Computed values

Compound & Symmetry & Theory & Calculated onset above band gap [eV] & Onset of direct absorption at 10 per μm [eV] & Direct absorption at 589 nm [per μm] & Efficiency of an ideal solar cell 0.5 μm thick by direct absorption [%] \\
\hline
orthorhombic K6GaP5 & Pmmn & r2SCAN+rVV10 shifted to the HSE06 gap & 0.69 & 2.46 & 3.0 & 12.0 \\